DFT results

Hf2Ir3Al9 (space group Cmcm) was studied in r²SCAN, where its real permittivity ε′ at 633 nm equals 16 and its absorptive part ε2 of the complex permittivity for 633 nm light equals 29.

Within r2SCAN + spin-orbit coupling, VRu (space group P2/m) is found to have a MAE density of 0.079 MJ/m³ and an E_MCA of 0.020 meV per magnetic atom.

MgGaVO4 (space group Imma) was studied in r2SCAN+U, where its effective mass of electrons equals 6.00 mₑ.

Fd-3m PrMg2(110) on I-42d CuAlTe2(110) was studied in r2SCAN+rVV10 with HSE06 band edges (remark: this method failed a lab check: a barrier's change between two metals on one substrate; 4f levels left out), where its Schottky barrier to the conduction band equals 1.07 eV and its Schottky barrier to the valence band equals 1.04 eV.

Within r²SCAN, La2IrSn3 (space group Cm) is found to have a DOS(EF) (with SOC) of 0.70 per eV per atom.

SrNi2Zn (space group R-3m) was studied in r²SCAN, where its CIE L* equals 77, its color coordinate a* equals -2, its yellowness (b*) equals -2 and its chroma C* equals 3.

K3SiTe3 (space group C2/m) was studied in r2SCAN+rVV10 shifted to the HSE06 gap, where its photon energy at which the direct absorption coefficient reaches 1 μm⁻¹ equals 2.92 eV, its calculated absorption onset relative to the band gap equals 0.29 eV, its photon energy at which the direct absorption coefficient reaches 10 μm⁻¹ equals 3.22 eV, its absorption coefficient at 589 nm from direct transitions equals 0.00 per μm and its ideal PCE at 0.5 μm absorber thickness (direct transitions only) equals 4.9 %.

CaCuScSe3 (space group Cmcm) was studied in r²SCAN, where its electron mass parallel to the a-axis equals 0.43 mₑ, its effective mass of electrons along the crystallographic b axis equals 1.6 mₑ and its electron m* (∥ c) equals 1.6 mₑ.

C on O's site in γ-Y2Si2O7 (space group P21/c) (site 2a at 0 0 0) was studied in r2SCAN with HSE06 band edges (remark: further charges may be stable), where its free-to-bound emission linewidth at 300 K (hole capture in charge state -1) equals 0.78 eV.

KHo(SO4)2·H2O (space group P2_1/c) was studied in r²SCAN, where its average QTAIM charge of K equals 0.91 e, its average QTAIM charge of Ho equals 2.35 e, its average QTAIM charge of H equals 0.64 e, its average QTAIM charge of S equals 4.10 e and its average QTAIM charge of O equals -1.41 e.

Within r2SCAN+rVV10, Cc Cu2GeSe3(010) on F-43m NbRuSb(110) is found to have an ideal work of separation (W_sep) of 1.73 J m-2, a minimum distance across the interface d_min of 2.54 Å and an interface dipole barrier of 0.70 eV.

RbRa4O5 (space group C2/m) was studied in HSE, where its calculated bandgap Eg for a single spin orientation equals 3.95 eV.